Simulation summary

We ran r2SCAN+U on triclinic CsPuI6 in P-1, No. 2 and found that its average QTAIM atomic volume of Cs is 43.0 Å3, its average QTAIM atomic volume of Pu is 21.1 Å3 and its average QTAIM atomic volume of I is 54.0 Å3.

We ran HSE06 hybrid DFT on bromine substituting for selenium in monoclinic RbBSe3 in P2_1/c, No. 14 (Wyckoff position 4e at (0.04, 0.69, 0.86)) (remark: further charges may be stable) and found that its (+1/−1) level relative to the valence band maximum is 1.21 eV and its (+1/−1) level's depth below the conduction band minimum is 1.29 eV.

We ran r2SCAN+U on monoclinic Ni2O(SO4) in C2/m, No. 12 (calculated at 300 K) and found that its size of cubic forces relative to harmonic forces in per cent for classical thermal motion is 14.

We ran r2SCAN shifted to the HSE06 gap on tetragonal BaCaTi2N4 in P4mm, No. 99 and found that its ordinary-ray index of refraction at a wavelength of 589 nm is 2.91 and its index of refraction for c-polarized light (589 nm) is 2.88.

When rhombohedral NaTlCa2Br6 in R3, No. 146 is calculated with r2SCAN+rVV10 shifted to the HSE06 gap, the refractive index extrapolated to infinite wavelength is 1.82, the high-frequency dielectric constant is 3.32, the real refractive index (589 nm) is 1.87, the static electronic birefringence is 0.025, the birefringence at 589 nm is 0.028 and the Abbe coefficient is 27.

When the fluorine vacancy in monoclinic KLYF in P2_1/c, No. 14 (Wyckoff position 4e at (0.04, 0.51, 0.82)) is calculated with r2SCAN with HSE06 band edges, the ZPL for capture of a valence-band hole (initial charge state 0) is 7.37 eV, the structural relaxation energy after a defect of charge 0 captures a hole is 1.78 eV, the mean energy of the phonons coupled to hole capture by a centre of charge 0 is 38 meV, the S (Huang–Rhys, lower bound) for h⁺ capture at q = 0 is 46.3, the classical NMP hole-capture barrier (initial charge state 0) is 4.39 eV and the emission maximum assuming radiative hole capture by a center of charge 0 is 5.59 eV.

When Fr2TlYbF6 in Fm-3m is calculated with r2SCAN meta-GGA, the Yb 4f orbital occupancy per atom is 13, the band center ε_4f − E_VBM of occupied Yb states is -1.25 eV, the F 2p orbital occupancy per atom is 5.7 and the band center ε_2p − E_VBM of occupied F states is -3.14 eV.

When triclinic ZnAl2Te3Se in P1, No. 1 is calculated with r2SCAN and r2SCAN+rVV10, the RI for light linearly polarised in the direction θ = 51° (from z), φ = −62° (from x) is 2.624, the RI for light linearly polarised in the direction θ = 80° (from z), φ = 36° (from x) is 2.641 and the RI for light linearly polarised in the direction θ = 41° (from z), φ = 137° (from x) is 2.669.

We ran r2SCAN meta-GGA on 10H-zinc sulfide in P6_3mc, No. 186 and found that its lowest zone-center optical phonon frequency (negative if imaginary) is 27.82 cm^-1, its average electronic part of the relative permittivity is 5.422, its polarization-averaged long-wavelength refractive index is 2.329 and its birefringence Δn (n_e − n_o) is 0.004. In the lab, ZnS (phase not stated) shows an electronic permittivity of 5.07 (square of refractive index, labelled sodium D line) and a refractive index of 2.26 (at 3000 nm). In the lab, ZnS (wurtzite, P63mc) shows a size of the birefringence of 0.004 (single crystal, at 1400 nm).

When monoclinic Ba3PuO6 in P2_1/c, No. 14 is calculated with r2SCAN shifted to the HSE06 gap, the 589 nm refractive index along an indicatrix axis inclined at 52° to a is 2.02, the refractive index at 589 nm at 17° to the c axis is 2.04 and the refractive index n_b at 589 nm is 2.05.

When chromium substituting for zirconium in tetragonal PZT 25/75 in I4mm, No. 107 is calculated with r2SCAN with HSE06 band edges, the (+2/+1) level relative to the valence band maximum is 0.36 eV, the (+2/+1) level's depth below the conduction band minimum is 2.97 eV, the (+1/0) level relative to the valence band maximum is 0.94 eV, the (+1/0) level's depth below the conduction band minimum is 2.39 eV, the (0/−1) level relative to the valence band maximum is 1.19 eV and the (0/−1) level's depth below the conduction band minimum is 2.14 eV.

We ran r2SCAN meta-GGA on monoclinic Ag8SeS2 in C2/m, No. 12 and found that its interband part of Im ε(ω) at a photon energy of 3 eV is 8.2 and its interband part of Im ε(ω) at a photon energy of 5 eV is 6.3.